Computed values

With r2SCAN+rVV10 with independent particles and HSE06's gap, at long wavelengths, we obtain for 1T-zirconium disulfide (r2SCAN+rVV10 optimized structure) a refractive index n of 2.84 and a birefringence magnitude of 0.388. In experiments on ZrS2 (P-3m1), the refractive index is 3.14 (at 589 nm, middle principal value).
Calculations on trirutile cobalt tantalate with PBE+D3 (remark: D3 may have made this false; of the electrons alone, at long wavelengths) yield a refractive index n of 2.59 and a birefringence magnitude of 0.0798.
With PBE+D3, we obtain for F12 H24 N6 O12 S3 Sb4 [P3, trigonal] (remark: of the electrons alone, at long wavelengths) a refractive index n of 1.62 and a birefringence magnitude of 0.0199.
With PBE0, we obtain for sodium chloride (remark: of the electrons alone, at long wavelengths) a refractive index n of 1.54 and a birefringence magnitude of 0.000. As measured, it has a refractive index of 1.544 (halite, cubic, at 589 nm).